We ran GGA-PBEsol on Ba2ZnAgN [P4/mmm] and found that its cell volume V (Z = 1) is 124.3 Å³.
When NiAs-type PtPb is calculated with revPBE+D3, the cell volume V is 87.32 Å³, the number of formula units Z is 2 and the volume per atom is 21.83 Å³.
When Fe12Pt3Pd [I4/mmm] is calculated with MACE-MPA-0 (machine-learned potential), the cell volume V (32 atoms) is 418.1 Å³.
We ran GGA-PBE on In3Al4PAs6 [Cm] and found that its cell volume V is 714.1 Å³, its number of formula units Z is 2 and its volume per atom is 25.50 Å³.
When ScInN2 [P3m1] is calculated with GGA-PBE, the cell volume V is 61.18 Å³, the number of formula units Z is 1 and the volume per atom is 15.29 Å³.
When zinc-blende SiGe [F-43m] is calculated with GFN1-xTB (tight binding), the cell volume V is 185.1 Å³ and the number of formula units Z is 4.
We ran GGA-PBE on beta-cobalt metal and found that its cell volume V is 43.97 Å³ and its number of atoms in the cell is 4.
When BOF (boron fluoride oxide) [Pna2_1] is calculated with r²SCAN+D4, the cell volume V (Z = 4) is 139.3 Å³.
We ran GGA-PBEsol on SrPtAuAl5 [Imm2] and found that its cell volume V is 304.2 Å³ and its number of atoms in the cell is 16.
When Li2Ti2VN5 [P21/c] is calculated with r²SCAN, the cell volume V is 432.4 Å³, the number of formula units Z is 4 and the volume per atom is 10.81 Å³.
When 2H-ScCuO2 [P6_3/mmc] is calculated with PET-MAD-S 1.6 (machine-learned potential), the cell volume V is 101.6 Å³ and the number of atoms in the cell is 8.
When Na2LaBiTe2S2 [P2/m] is calculated with OFR2, the cell volume V is 231.4 Å³ and the number of atoms in the cell is 8.